Computed values

[r2SCAN meta-GGA] Pb_Ge or Pb_Si at the Si0.5Ge0.5/Si(111) interface, 1.95×10¹⁴/cm² (remark: the alloy is an ordered stand-in): segregation energy (from the interior of Si) = -0.05 eV, segregation energy (from the interior of Si0.5Ge0.5) = -0.07 eV, partition energy (inside Si0.5Ge0.5 less inside Si) = 0.02 eV, shift of the band offsets (Si0.5Ge0.5 less Si) = -0.01 eV
[r²SCAN+rVV10] NaH2AsO4·H2O (space group P21/m): bulk over shear modulus = 2.23, longitudinal sound speed = 4.67 km/s, transverse sound speed = 2.47 km/s, mean sound speed = 2.77 km/s, Debye temperature = 382 K, minimum lattice thermal conductivity = 1.2 W/(m K)
[r2SCAN meta-GGA] Ag2CdZn3AlGaS8 (space group P1): electron effective mass = 0.20 m_e
[r²SCAN+rVV10] NbTe3 (space group Cmcm): resistivity times mean free path along worst axis = 112 ×10⁻¹⁶ Ω m²
[r²SCAN+rVV10 shifted to the HSE06 gap] C10H9CdNO8 (space group P-1): refractive index at long wavelengths = 1.72, electronic permittivity = 2.95, refractive index at 589 nm = 1.75, birefringence at long wavelengths = 0.251, birefringence at 589 nm = 0.284, Abbe number = 26
[r2SCAN meta-GGA] LaIr2GaSn (space group P4/nmm): colour CIELAB (L*) = 77, colour CIELAB (a*) = -1, colour CIELAB (b*) = 1, colour CIELAB (C*) = 1
[PET-MAD-S 1.6+D3(BJ) (machine-learned potential)] LiK2Rb2F5 (space group C2/m): lowest optical phonon at the zone centre (negative if imaginary) = -208.2 cm⁻¹
[r2SCAN meta-GGA] K3RuH7 (space group Fmm2): electron effective mass = 0.77 m_e